Simulation summary

We ran r2SCAN meta-GGA on the (001) BaMoO₄ surface [C2/m] (BaO₂ (out of BaO₃) termination above 2 O, from the bulk band edges) and found that its surface electron affinity is 2.3 eV.
We ran DFT (PBEsol) on the (100) MgCu₂SiSe₄ surface [I4̄2m] (d_slab = 14.2 Å) and found that its surface electron affinity is 4.8 eV.
When the (10-12) surface of CdZnSeS [P3m1] (ending in half a plane of Cd over S, from the bulk band edges) is calculated with r2SCAN meta-GGA, the surface electron affinity is 4.7 eV.
When the (111) Na₂MgCl₄ surface [Pbam] (2 Cl termination above Na, from the bulk band edges) is calculated with HSE06 hybrid DFT, the surface electron affinity is 1.7 eV.
When the (112̄0) LuBiO₃ surface [R3c] (d_slab = 8.8 Å) is calculated with r2SCAN+D4, the surface electron affinity is 3.2 eV.
When the (112̄0) CaAl2Si2-type BaMg₂As₂ surface (d_slab = 11.2 Å) is calculated with DFT (PBEsol), the surface electron affinity is 3.0 eV.
We ran HSE06 hybrid DFT on a 2D sheet of ScSbSeTe₂ and found that its electron affinity is 4.0 eV.
We ran HSE06 hybrid DFT on the (01-12) surface of Sr3GaRhO6 [R-3c] (ending in half a plane of SrGa over O, from the bulk band edges) and found that its surface electron affinity is 0.1 eV.
When the (111) La₃Gd₅O₁₂ surface [I2₁2₁2₁] (3 O termination above 6 O, from the bulk band edges) is calculated with HSE06 hybrid DFT, the surface electron affinity is 1.1 eV.
We ran r2SCAN+rVV10 on the (001) Tl₂HfSe₃ surface [P2₁/m] (half a plane of Tl termination above Se, from the bulk band edges) and found that its surface electron affinity is 3.2 eV.
When the (110) LaSiAs₃ surface [Pna2₁] (La termination above LaAs, from the bulk band edges) is calculated with HSE06 hybrid DFT, the surface electron affinity is 4.0 eV.
When the (121) surface of Y2ZnS4 [Pnma] (ending in S over 2 S, from the bulk band edges) is calculated with HSE06 hybrid DFT, the surface electron affinity is 3.4 eV.
When the (010) ordered AlAs₀.₅Sb₀.₅ surface [Pmc2₁] (d_slab = 14.4 Å) is calculated with DFT (PBEsol), the surface electron affinity is 4.2 eV.
We ran r2SCAN meta-GGA on the (111) wolframite-type GaTaO₄ surface (O termination above O and O, from the bulk band edges) and found that its surface electron affinity is 3.9 eV.
We ran HSE06 hybrid DFT on the (112̄0) ordered Cd₀.₂₅Zn₀.₇₅S₀.₅Te₀.₅ surface [P3m1] (d_slab = 6.2 Å) and found that its surface electron affinity is 3.4 eV.
We ran r2SCAN+rVV10 on the (130) K₂GeAs₂ surface [Ibam] (K termination above As and As, from the bulk band edges) and found that its surface electron affinity is 1.5 eV.
We ran r2SCAN+D3(BJ)-ATM on the (112̄0) ordered Cs₀.₅Na₀.₅CdSb surface [P3̄m1] (d_slab = 4.8 Å) and found that its surface electron affinity is 2.6 eV.
When the (100) K₂Mn(SO₄)₂·2H₂O surface [P1̄] (O termination above O, O and H, from the bulk band edges) is calculated with HSE06 hybrid DFT, the surface electron affinity is 0.8 eV.
We ran r2SCAN+D3(BJ)-ATM on the (001) VAlF₅ surface [Immm] (d_slab = 3.8 Å) and found that its surface electron affinity is 6.4 eV.
When the (103) Gd₂NiO₄ surface [I4/mmm] (half a plane of O termination above O and Gd, from the bulk band edges) is calculated with r2SCAN+U, the surface electron affinity is 2.7 eV.
We ran HSE06 hybrid DFT on the (001) MgCuAs surface [P4/nmm] (Mg termination above As, from the bulk band edges) and found that its surface electron affinity is 3.1 eV.
We ran HSE06 hybrid DFT on the (011) CuAlTeS surface [I2₁2₁2₁] (Cu termination above Te, from the bulk band edges) and found that its surface electron affinity is 3.8 eV.
When the point defect Cr_Mn in a sheet of CaMnCl₄ (1/6 substitution) is calculated with HSE06 hybrid DFT, the electron affinity is 3.5 eV.
When the point defect Cr_Pt in a sheet of MnPt₃O₈ (1/9 substitution) is calculated with LDA+U, the electron affinity is 7.3 eV.
When the (010) monoclinic LaNbO₄ surface (2 O termination above La, from the bulk band edges) is calculated with r2SCAN meta-GGA, the surface electron affinity is 2.8 eV.
When the (112̄0) Pb₄CdS₃Se₂ surface [R3m] (d_slab = 8.3 Å) is calculated with DFT (PBEsol), the surface electron affinity is 3.5 eV.
We ran DFT (PBEsol) on the (110) LiSb₃O₄Cl₂ surface [Amm2] (d_slab = 7.5 Å) and found that its surface electron affinity is 3.4 eV.
We ran HISS+SOC on the (100) Cs₂SnCl₃Br surface [I4mm] (d_slab = 13.7 Å) and found that its surface electron affinity is 2.4 eV.
We ran r2SCAN meta-GGA on the (100) BiRhS surface [P2₁3] (BiS termination above Rh, from the bulk band edges) and found that its surface electron affinity is 4.3 eV.
We ran r2SCAN+rVV10 on the (110) MgInGaTe₄ surface [I4̄] (half a plane of MgGa termination above Te, from the bulk band edges) and found that its surface electron affinity is 3.9 eV.
We ran DFT (PBEsol) on the (100) surface of InGa2Al2P5 [I-4m2] (7.8 Å film) and found that its surface electron affinity is 4.3 eV.
When the (0001) alpha-NaAsF₆ surface (half a plane of Na termination above 3 F, from the bulk band edges) is calculated with HSE06 hybrid DFT, the surface electron affinity is 3.5 eV.